Q: What does r2SCAN shifted to the HSE06 gap give for Ba2PdIrO6 (space group No. 87)?
A: The theoretical onset above band gap is 0.36 eV, the onset of direct absorption at 10 per μm is 1.65 eV, the direct absorption at 589 nm is 46 per μm and the efficiency of an ideal solar cell 0.5 μm thick by direct absorption is 24.8 %.

Q: What does r2SCAN shifted to the HSE06 gap give for SrCuNb2O6F (space group No. 119)?
A: The theoretical onset above band gap is 1.76 eV, the onset of direct absorption at 10 per μm is 3.31 eV, the direct absorption at 589 nm is 0.15 per μm and the efficiency of an ideal solar cell 0.5 μm thick by direct absorption is 5.1 %.

Task: estimate the r2SCAN+rVV10 shifted to the HSE06 gap result for C5H5N2NaO4 (space group No. 2).
Answer: theoretical onset above band gap 0.52 eV, onset of direct absorption at 10 per μm 3.09 eV and direct absorption at 589 nm 0.00 per μm

Task: estimate the r2SCAN shifted to the HSE06 gap result for BaGaSnH (space group No. 156).
Answer: theoretical onset above band gap 0.03 eV, onset of direct absorption at 10 per μm 1.53 eV, direct absorption at 589 nm 21 per μm and efficiency of an ideal solar cell 0.5 μm thick by direct absorption 25.4 %

Q: What does r2SCAN+rVV10 shifted to the HSE06 gap give for CsRbNbCl6 (space group P-31c)?
A: The theoretical onset above band gap is 0.09 eV, the onset of direct absorption at 10 per μm is 4.62 eV, the direct absorption at 589 nm is 0.00 per μm and the efficiency of an ideal solar cell 0.5 μm thick by direct absorption is 8.1 %.

Q: What does r2SCAN+rVV10 shifted to the HSE06 gap give for C9H14Br5Cu2N (space group No. 2)?
A: The theoretical onset above band gap is 0.02 eV, the onset of direct absorption at 10 per μm is 1.99 eV and the efficiency of an ideal solar cell 0.5 μm thick by direct absorption is 20.8 %.

Q: What does r2SCAN shifted to the HSE06 gap give for Cu2ScInO4 (space group No. 164)?
A: The theoretical onset above band gap is 1.42 eV, the onset of direct absorption at 10 per μm is 4.28 eV, the direct absorption at 589 nm is 0.00 per μm and the efficiency of an ideal solar cell 0.5 μm thick by direct absorption is 1.0 %.

Task: estimate the r2SCAN shifted to the HSE06 gap result for AgPS (space group No. 62).
Answer: theoretical onset above band gap 0.27 eV, onset of direct absorption at 10 per μm 2.60 eV, direct absorption at 589 nm 2.8 per μm and efficiency of an ideal solar cell 0.5 μm thick by direct absorption 22.1 %

Q: What does r2SCAN shifted to the HSE06 gap give for Na2ZrSeS2 (space group No. 12)?
A: The theoretical onset above band gap is 0.39 eV, the onset of direct absorption at 10 per μm is 2.99 eV, the direct absorption at 589 nm is 0.00 per μm and the efficiency of an ideal solar cell 0.5 μm thick by direct absorption is 5.2 %.

Q: What does r2SCAN shifted to the HSE06 gap give for Li3Sc2TiS6 (space group No. 12)?
A: The theoretical onset above band gap is 0.11 eV, the onset of direct absorption at 10 per μm is 2.78 eV, the direct absorption at 589 nm is 3.4 per μm and the efficiency of an ideal solar cell 0.5 μm thick by direct absorption is 21.8 %.

Task: estimate the r2SCAN+rVV10 shifted to the HSE06 gap result for Ba4SnP4 (space group No. 137).
Answer: theoretical onset above band gap 0.37 eV, onset of direct absorption at 10 per μm 1.95 eV, direct absorption at 589 nm 11 per μm and efficiency of an ideal solar cell 0.5 μm thick by direct absorption 22.6 %

Q: What does r2SCAN+rVV10 shifted to the HSE06 gap give for RbNaPuBr6 (space group No. 163)?
A: The theoretical onset above band gap is 0.07 eV, the onset of direct absorption at 10 per μm is 3.02 eV, the direct absorption at 589 nm is 0.00 per μm and the efficiency of an ideal solar cell 0.5 μm thick by direct absorption is 12.5 %.

Task: estimate the r2SCAN+rVV10 shifted to the HSE06 gap result for CaLaCuTe2Se (space group Cmcm).
Answer: theoretical onset above band gap 0.60 eV, onset of direct absorption at 10 per μm 2.79 eV, direct absorption at 589 nm 4.6 per μm and efficiency of an ideal solar cell 0.5 μm thick by direct absorption 16.7 %

Q: What does r2SCAN+rVV10 shifted to the HSE06 gap give for C9H10N4O2 (space group No. 2)?
A: The theoretical onset above band gap is 0.03 eV, the onset of direct absorption at 10 per μm is 3.14 eV, the direct absorption at 589 nm is 0.00 per μm and the efficiency of an ideal solar cell 0.5 μm thick by direct absorption is 3.7 %.

Task: estimate the r2SCAN+rVV10 shifted to the HSE06 gap result for Fr2KNbTe4 (space group I-42m).
Answer: theoretical onset above band gap 0.02 eV, onset of direct absorption at 10 per μm 2.30 eV, direct absorption at 589 nm 6.1 per μm and efficiency of an ideal solar cell 0.5 μm thick by direct absorption 25.2 %

Task: estimate the r2SCAN+U shifted to the HSE06 gap result for Zn3MnO4 (space group No. 121).
Answer: theoretical onset above band gap 0.03 eV, onset of direct absorption at 10 per μm 3.67 eV, direct absorption at 589 nm 5.3 per μm and efficiency of an ideal solar cell 0.5 μm thick by direct absorption 26.4 %